{"formula": "ε-MoO3", "case": "temperature: 600 K", "xc": "r²SCAN+rVV10", "frequency below which heat is carried (50%) [cm-1]": 98, "frequency below which heat is carried (90%) [cm-1]": 824}
{"formula": "rhombohedral ZnPtO3", "sg": "R-3", "case": "temperature: 300 K", "xc": "r2SCAN meta-GGA", "frequency below which heat is carried (50%) [cm-1]": 61, "frequency below which heat is carried (90%) [cm-1]": 153}
{"formula": "hexagonal Y3CuGeS7", "sg": "P6_3", "case": "temperature: 600 K", "xc": "r2SCAN meta-GGA", "frequency below which heat is carried (50%) [cm-1]": 42, "frequency below which heat is carried (90%) [cm-1]": 93}
{"formula": "trigonal InHfTaO6", "sg": "P-31c", "case": "temperature: 600 K", "xc": "r2SCAN meta-GGA", "frequency below which heat is carried (50%) [cm-1]": 51, "frequency below which heat is carried (90%) [cm-1]": 197}
{"formula": "tetragonal Sr2MnAsO6", "sg": "I4/m", "case": "temperature: 600 K", "xc": "r²SCAN+U", "frequency below which heat is carried (50%) [cm-1]": 83, "frequency below which heat is carried (90%) [cm-1]": 310}
{"formula": "LaBO3", "sg": "Pnma", "case": "at 300 K", "xc": "r2SCAN meta-GGA", "frequency below which heat is carried (50%) [cm-1]": 66, "frequency below which heat is carried (90%) [cm-1]": 212}
{"formula": "CsZn4(BO3)3", "sg": "P2/c", "case": "at 600 K", "xc": "r2SCAN meta-GGA", "frequency below which heat is carried (50%) [cm-1]": 42, "frequency below which heat is carried (90%) [cm-1]": 122}
{"formula": "monoclinic YAl3O6", "sg": "C2/c", "case": "temperature: 300 K", "xc": "r2SCAN meta-GGA", "frequency below which heat is carried (50%) [cm-1]": 86, "frequency below which heat is carried (90%) [cm-1]": 303}
{"formula": "triclinic Ca3C3Se", "sg": "P1", "case": "temperature: 600 K", "xc": "r2SCAN meta-GGA", "frequency below which heat is carried (50%) [cm-1]": 65, "frequency below which heat is carried (90%) [cm-1]": 197}
{"formula": "trigonal NaTlNiF6", "sg": "P-31c", "case": "temperature: 300 K", "xc": "r²SCAN+U", "frequency below which heat is carried (50%) [cm-1]": 45, "frequency below which heat is carried (90%) [cm-1]": 157}
{"formula": "trigonal Dy2O2S", "sg": "P-3m1", "case": "temperature: 300 K", "xc": "r2SCAN meta-GGA", "frequency below which heat is carried (50%) [cm-1]": 70, "frequency below which heat is carried (90%) [cm-1]": 147}
{"formula": "tetragonal MnSn2O6", "sg": "P4_2/mnm", "case": "temperature: 600 K", "xc": "r²SCAN+U", "frequency below which heat is carried (50%) [cm-1]": 85, "frequency below which heat is carried (90%) [cm-1]": 219}